{"compound": "RhSrBaGe", "space_group": "R3m", "method": "HSE", "volume of the unit cell (hexagonal axes) [Å³]": 421.0, "number of atoms in the cell": 12}
{"compound": "Ni2Cu4Pt", "space_group": "P-1", "method": "GGA-PBEsol", "unit-cell volume [Å³]": 81.34, "number of formula units Z": 1}
{"compound": "Sc2Y6O", "space_group": "Fm-3m", "method": "TM", "volume of the unit cell (Z = 4) [Å³]": 956.5}
{"compound": "InTl4P3S3", "space_group": "Pmm2", "method": "GGA-PBEsol", "unit cell volume (Z = 1) [Å³]": 302.9, "volume per atom [Å³]": 27.54}
{"compound": "HgSbP", "space_group": "P3m1", "method": "LDA", "cell volume V [Å³]": 66.71, "number of formula units Z": 1, "volume per atom [Å³]": 22.24}
{"compound": "Nb5O12", "space_group": "C2", "method": "MACE-MPA-0 (machine-learned potential)", "remark": "doubtful: it relaxed to a cell whose proportions differ from the given one's by over 8%", "cell volume V [Å³]": 573.3, "number of atoms in the cell": 34}
{"compound": "SiGe", "space_group": "Pmma", "method": "r²SCAN", "unit cell volume (4 atoms) [Å³]": 85.33, "volume per atom [Å³]": 21.33}
{"compound": "chalcopyrite cadmium germanium arsenide", "method": "HSE", "unit cell volume [Å³]": 405.0, "number of formula units Z": 4}